Calculations on the nickel arsenide Ni8As (space group I4/mmm) with r²SCAN (remark: metallic, and in good metals electrons carry most of the heat) yield a Pugh's ductility index (B/G) of 2.45, a longitudinal sound velocity vL of 5.87 km/s, a transverse speed of sound of 3.02 km/s, an average acoustic velocity of 3.38 km/s, a characteristic Debye temperature Θ of 455 K and a κph,min of 1.4 W/mK.
Calculations on oxygen occupying the nitrogen site at the boundary between the AlN layer and the underlying GaN(0001) (2.85 x 10^14 cm^-2) with r²SCAN yield an energy at the N site in bulk GaN relative to the main interface site of -0.14 eV, a relative energy (N-site substitution in the 6th GaN atomic layer vs. main interfacial site) of -0.06 eV, a site energy w.r.t. the main interface site (substituting for N, 4th GaN atomic layer) of 0.00 eV, an energy change on moving the impurity from the main interface site to the N site in the second atomic layer of GaN of 0.09 eV, an energy with respect to the main interfacial site when replacing nitrogen in the first atomic layer of AlN of 0.29 eV and an energy at the N site in bulk AlN relative to the main interface site of 0.46 eV.
Calculations on Ga6Al2As5Sb3 (space group R3m) with PBEsol yield a cell volume per atom of 25.1 Å³/atom.
With r²SCAN, we obtain for Y5Ge2B8 (space group P4/mbm) an average partial charge on yttrium by Bader partitioning of 1.67 e, an average partial charge on germanium by Bader partitioning of -1.64 e and an average partial charge on boron by Bader partitioning of -0.63 e.